GaVO2 (space group #166), (0001) surface
functional: r²SCAN
remark: on (0001), next to Ga
H2O dissociation barrier relative to the adsorbed molecule at the r2SCAN level: 0.77 eV
r2SCAN E_act for surface dissociation of H2O (gas-phase initial state): 0.34 eV
r2SCAN final-state (FS) energy of H2O split into neighbouring adsorbates: -0.86 eV
H2O dissociation TS energy (r2SCAN): 0.34 eV

Zr17N18 (space group #166), (0001) surface
functional: r²SCAN
remark: on (0001), O nearest to Zr, H to N
H2O dissociation barrier relative to the adsorbed molecule at the r2SCAN level: 0.14 eV
H2O dissociation TS energy (r2SCAN): -0.23 eV